Crystal; System; Theory; Remark; Result; experiment
amorphous Ti0.8Pr0.2O1.9 on a GaN substrate; -; r2SCAN with hybrid band edges; "a learned potential made the glass; this method failed a lab check: barrier for electrons; 4f levels left out"; conduction-band offset ΔEc (Ti0.8Pr0.2O1.9 relative to GaN) 0.728 eV; -
Ta2N(10-10)/cubic C(110) interface; -; r2SCAN+rVV10 with HSE06 band edges; this method failed a lab check: a barrier's change between two metals on one substrate; "n-type barrier height 3.97 eV; p-type barrier height 1.34 eV"; -
Sn(110)/Rb2HgO2(001) interface; -; r2SCAN+rVV10 with HSE06 band edges; this method failed a lab check: a barrier's change between two metals on one substrate; "n-type barrier height 1.49 eV; p-type barrier height 1.90 eV"; -
Ru(0001)/LaScO3(001) (orthorhombic perovskite type) interface; -; r2SCAN+rVV10 with HSE06 band edges; -; n-type barrier height 2.28 eV; -
Sn in contact with Ga2AsP(001); -; r2SCAN with HSE06 band edges; "this method failed a lab check: a barrier's change between two contacts on one III–V crystal; this method failed a lab check: a barrier's change between two nitrides or other such compounds on Si or Ge"; "n-type barrier height 0.97 eV; p-type barrier height 0.84 eV"; -
Fm-3m Ag(100) on P21/c HfO2(11-1); -; r2SCAN+rVV10 with HSE06 band edges; this method failed a lab check: a barrier's change between two metals on one substrate; "n-type barrier height 1.63 eV; p-type barrier height 4.03 eV"; -
Pb(111)/LaScO3(100) (orthorhombic perovskite type) interface; -; r2SCAN+rVV10 with HSE06 band edges; -; n-type barrier height 2.29 eV; -
HfSiS(001)/BeSe(110) interface; -; r2SCAN+rVV10 with HSE06 band edges; this method failed a lab check: a barrier's change between two metals on one substrate; "n-type barrier height 1.90 eV; p-type barrier height 1.43 eV"; -
ScAs(100)/Ca4P2O(001) interface; -; r2SCAN+rVV10 with HSE06 band edges; this method failed a lab check: a barrier's change between two metals on one substrate; "n-type barrier height 1.08 eV; p-type barrier height 0.960 eV"; -
ScRh in contact with AlGaN2(0001); -; r2SCAN with HSE06 band edges; this method failed its lab check; "n-type barrier height 1.32 eV; p-type barrier height 2.86 eV"; -
Rh(110)/BeS(110) interface; -; r2SCAN+rVV10 with HSE06 band edges; this method failed a lab check: a barrier's change between two metals on one substrate; "n-type barrier height 1.90 eV; p-type barrier height 2.18 eV"; -
P41212 Ti5Si4(001) on Fm-3m SrPo(100); -; r2SCAN+rVV10 with HSE06 band edges; this method failed a lab check: a barrier's change between two metals on one substrate; n-type barrier height 0.82 eV; -
NiSi2(111)/cubic C(111) interface, lattice match 2; -; r2SCAN+rVV10 with HSE06 band edges; this method failed a lab check: a barrier's change between two metals on one substrate; "n-type barrier height 4.27 eV; p-type barrier height 1.03 eV"; -
monolayer WSe2 on Os(0001); -; r2SCAN+rVV10 with HSE06 band edges; this method failed a lab check: a barrier's change between two contacts, against spectra; "n-type barrier height 0.863 eV; p-type barrier height 0.886 eV"; -
Fm-3m Pd(111) on P-3m1 HfS2(0001); -; r2SCAN+rVV10 with HSE06 band edges; this method failed a lab check: a barrier's change between two metals on one substrate; "n-type barrier height 0.424 eV; p-type barrier height 1.42 eV"; -
Au in contact with InP(001); -; r2SCAN with HSE06 band edges; "this method failed a lab check: a barrier's change between two contacts on one III–V crystal; this method failed a lab check: a barrier's change between two nitrides or other such compounds on Si or Ge"; "n-type barrier height 0.498 eV; p-type barrier height 0.838 eV"; Au on InP: Schottky barrier for electrons 0.48 eV (n-type Schottky diode), Schottky barrier for holes 0.77 eV ((100) face, 300 K, p-type, chemically etched surface, photoresponse)
amorphous Ta0.9La0.1O2.4 on a monolayer MoS2 substrate; -; r2SCAN with hybrid band edges; "a learned potential made the glass; this method failed its lab check"; "conduction-band offset ΔEc (Ta0.9La0.1O2.4 relative to MoS2) 1.237 eV; valence-band offset ΔEv (hole barrier) 2.247 eV"; -
BaSi on 4H-SiC(000-1); -; r2SCAN with HSE06 band edges; this method failed its lab check; "n-type barrier height 1.92 eV; p-type barrier height 1.21 eV"; -
NiSb2(010)/BaWO4(001) interface, lattice match 4; -; r2SCAN+rVV10 with HSE06 band edges; this method failed a lab check: a barrier's change between two metals on one substrate; "n-type barrier height 2.44 eV; p-type barrier height 3.78 eV"; -
Ca in contact with Si(001); -; r2SCAN with HSE06 band edges; -; "n-type barrier height 0.09 eV; p-type barrier height 1.02 eV"; Ca on Si: Schottky barrier for electrons 0.4 eV (n-type Si, polycrystalline metal, I-V)
Sb(0001)/NaF(001) (rock salt type) interface; -; r2SCAN+rVV10 with HSE06 band edges; -; n-type barrier height 4.59 eV; -
Cr in contact with 4H-SiC(0001); -; r2SCAN with HSE06 band edges; this method failed its lab check; "n-type barrier height 1.50 eV; p-type barrier height 1.63 eV"; "Cr on SiC: Schottky barrier for electrons 1.2 eV (300 K, n-type; average where reported values spread)"
Au(111)/monolayer α-In2Se3 (tetrahedral In down) contact; -; r2SCAN+rVV10 with HSE06 band edges; this method failed a lab check: a barrier's change between two contacts, against spectra; "n-type barrier height 0.51 eV; p-type barrier height 1.028 eV"; -
Ni in contact with AlGaAs2(001); -; r2SCAN with HSE06 band edges; "this method failed a lab check: a barrier's change between two contacts on one III–V crystal; this method failed a lab check: a barrier's change between two nitrides or other such compounds on Si or Ge"; "n-type barrier height 0.957 eV; p-type barrier height 0.782 eV"; -
ScNiSi on GaN(0001); -; r2SCAN with HSE06 band edges; this method failed its lab check; "n-type barrier height 1.12 eV; p-type barrier height 2.04 eV"; -
In in contact with AlGaSb2(110); -; r2SCAN with HSE06 band edges; "this method failed a lab check: a barrier's change between two contacts on one III–V crystal; this method failed a lab check: a barrier's change between two nitrides or other such compounds on Si or Ge"; "n-type barrier height 0.62 eV; p-type barrier height 0.22 eV"; -
interfacial Se on Si lattice sites at the Al(001)/Si(001) contact; 1.69×10¹⁴ atoms/cm²; HSE06; "an idealized interface; the same calculation in r2SCAN failed its lab check"; "electron Schottky barrier height 0.42 eV; hole Schottky barrier height 0.73 eV"; -
amorphous Sr0.9Ga0.1O1.05 on GaN; -; r2SCAN with hybrid band edges; "a learned potential made the glass; this method failed a lab check: barrier for electrons"; conduction-band offset ΔEc (Sr0.9Ga0.1O1.05 relative to GaN) 1.203 eV; -
LiPb(10-11)/GeS(001) interface; -; r2SCAN+rVV10 with HSE06 band edges; this method failed a lab check: a barrier's change between two metals on one substrate; "n-type barrier height 0.93 eV; p-type barrier height 0.76 eV"; -
TaNi3 in contact with InGaP2(110); -; r2SCAN with HSE06 band edges; this method failed its lab check; "n-type barrier height 0.82 eV; p-type barrier height 0.91 eV"; -
SrSn2As2(0001)/MgO(100) interface; -; r2SCAN+rVV10 with HSE06 band edges; this method failed a lab check: a barrier's change between two metals on one substrate; "n-type barrier height 3.92 eV; p-type barrier height 2.78 eV"; -
CoSi2 in contact with Si(110), with As segregation; -; r2SCAN with HSE06 band edges; this method failed its lab check; "n-type barrier height 0.35 eV; p-type barrier height 0.77 eV"; -